DFT results

Within r2SCAN meta-GGA, Sr2IrPdAl4 (space group Amm2) is found to have a Re εr at 633 nm wavelength of -5.6 and an imaginary part of the dielectric constant at a wavelength of 633 nm of 8.7.

ZrAgAuIn (space group F-43m) was studied in r2SCAN meta-GGA, where its Re εr at 633 nm wavelength equals 8.6 and its imaginary part of the dielectric constant at a wavelength of 633 nm equals 17.

MgAg3Zn2 (space group Cmmm) was studied in r2SCAN meta-GGA, where its Re εr at 633 nm wavelength equals -10 and its imaginary part of the dielectric constant at a wavelength of 633 nm equals 7.5.

Within r2SCAN meta-GGA, Pd2CuIn (space group P4/mmm) is found to have a Re εr at 633 nm wavelength of -7.7 and an imaginary part of the dielectric constant at a wavelength of 633 nm of 16.